First-principles data

* Co1 Si2 Tb1 (space group Cmcm, No. 63), (110) surface plane: r2SCAN (remark: on (110), nearest to Si and Tb) barrier to splitting adsorbed NH3 in r2SCAN 0.91 eV, energy of NH3's fragments side by side in r2SCAN -1.37 eV, transition-state energy for splitting NH3 in r2SCAN -0.137 eV
* Ag1 Fe1 Pd6 (space group P4/mmm, No. 123): r2SCAN field gradient Vzz (Fe) -0.86 ×10²¹ V/m², field gradient's asymmetry (Fe) 0.00, field gradient Vzz (Ag) 1.19 ×10²¹ V/m², field gradient's asymmetry (Ag) 0.00
* RbMgAlH6 (space group Imma): r2SCAN shifted to the HSE06 gap refractive index at 589 nm (along a) 1.85, refractive index at 589 nm (along b) 1.84, refractive index at 589 nm (along c) 1.84
* P4 Pt1 Sr3 (space group Immm, No. 71): r2SCAN field gradient Vzz (P) 9.48 ×10²¹ V/m², field gradient's asymmetry (P) 0.72